{"compound": "KInCl2", "space_group": "P4/mmm", "method": "HSE06 hybrid DFT", "theoretical least direct gap [eV]": 2.21, "theoretical band gap with spin-orbit coupling [eV]": 2.17}
{"compound": "WMo2S6", "space_group": "Cmcm", "method": "HSE06+D3", "theoretical least direct gap [eV]": 1.49, "density [g/cm³]": 6.28, "energy above competing phases [meV/atom]": 0}